According to MACE-MPA-0 (machine-learned potential), ZrTaN2 in P-6m2, no. 187 has a unit-cell volume (4 atoms) of 45.45 Å³. At the DFT-r2SCAN level, Ti13Ge3 in Pmm2, no. 25 shows a unit-cell volume (16 atoms) of 262.4 Å³. According to vdW-DF-cx, Pb4S3I2 in R-3m has a unit-cell volume (hexagonal axes) of 825.9 Å³ and a number of formula units Z of 3. According to r2SCAN+D3(BJ), BiSb5Se6Te3 in P3m1, no. 156 has a unit-cell volume of 436.5 Å³ and a number of atoms in the cell of 15. At the r2SCAN+rVV10 level, orthorhombic silicon disulfide in Ibam, no. 72 shows a unit-cell volume of 290.1 Å³, a number of formula units Z of 4 and a volume per atom of 24.17 Å³. At the DFT-r2SCAN level, NbV3O10 in P2_1, no. 4 shows a unit-cell volume (Z = 2) of 429.0 Å³. According to DFT-PBEsol, AlB2-type HfB2 in P6/mmm has a unit-cell volume of 29.19 Å³ and a number of atoms in the cell of 3. According to DFT-r2SCAN, Zr6AuBi2 in P-62m, no. 189 has a unit-cell volume of 207.8 Å³ and a number of formula units Z of 1. According to DFT-r2SCAN, orthorhombic PbBi2Ta2O9 has a unit-cell volume of 783.4 Å³, a number of atoms in the cell of 56 and a volume per atom of 13.99 Å³. At the r2SCAN+rVV10 level, Ra7BaPd2Te2 in P3m1, no. 156 shows a unit-cell volume of 628.2 Å³ and a number of atoms in the cell of 12. At the SevenNet-l3i5 (machine-learned potential) level, Na2TaBr6 in Fm-3m, no. 225 shows a unit-cell volume of 1142 Å³ and a number of formula units Z of 4. At the vdW-DF level, Ti2VN3 in I4/mmm shows a unit-cell volume (Z = 2) of 116.1 Å³.